Computed values

With HSE06+D3(BJ), we obtain for PtZrS2Se2 (Pm) a cell volume V of 122.6 Å³, a number of atoms in the cell of 6 and a volume per atom of 20.43 Å³. Calculations on MoCo intermetallic (P4/mmm) with TPSS yield a cell volume V (Z = 1) of 25.47 Å³. With PET-OMat-S+D3(BJ) (machine-learned potential), we obtain for Hf3Si3N8 (C2) a cell volume V (28 atoms) of 324.4 Å³. With WC, we obtain for AlGa2InN2P2 (Pm) a cell volume V of 132.0 Å³, a number of formula units Z of 1 and a volume per atom of 16.50 Å³. Calculations on Hf2MoN3 (Immm) with PET-OMat-S (machine-learned potential) yield a cell volume V of 134.4 Å³, a number of atoms in the cell of 12 and a volume per atom of 11.20 Å³. Calculations on the terbium rhodium germanide Tb2Rh3Ge (R-3m) with r2SCAN meta-GGA yield a cell volume V (hexagonal axes, Z = 3) of 317.0 Å³. With rSCAN, we obtain for PbCs2ClI3 (Immm) a cell volume V (14 atoms) of 700.0 Å³. Calculations on β-AgI (P63mc) with HSE06+D3 yield a cell volume V of 135.2 Å³ and a number of formula units Z of 2.